Calculated properties

SrMg5Pd2 [Immm] by DFT (r2SCAN) → CIE L* 91, CIELAB a* -2, colour coordinate b* 8, CIELAB chroma 8
CaAgCrCl6 [P-31c, trigonal] by r2SCAN+U → ΔHf -1.7 eV atom⁻¹
Y(SeO3)F [P-1, triclinic] by DFT (r2SCAN) → number of 2p electrons per fluorine atom in filled states 5.6, barycentre of the filled part of the F 2p band referenced to the valence band edge Ev -3.46 eV
SrSnS2 [P21/c] by r2SCAN+rVV10 and r2SCAN → conduction-band Fröhlich electron–phonon coupling constant 1.26, polaron binding energy for electrons 40 meV, Fröhlich polaron coupling constant for holes 0.927, polaron binding energy Ep (holes) 28 meV, m_pol (holes) 0.36 m₀, average energy of the polar longitudinal-optic modes 30 meV
K3Na3CrBr8 [C2/m, monoclinic] by r2SCAN+U+rVV10 → average net Bader charge per K atom 0.83 e, average net Bader charge per Na atom 0.88 e, average net Bader charge per Cr atom 1.29 e, average net Bader charge per Br atom -0.80 e
W2SbAs3O12 [Pm, monoclinic] by DFT (r2SCAN) → theoretical density 6.11 g/cm^3, energy relative to competing phases 29 meV per atom, energy of cohesion 5.13 eV atom⁻¹
Cs2BaNpO5 [Immm, orthorhombic] by r2SCAN+U → size of the spin moment per neptunium atom with spin-orbit interaction included 0.97 μ_B
SrCaPt [Pnma], (101) surface, ending in SrPt over Sr by DFT (r2SCAN) → WF 2.7 eV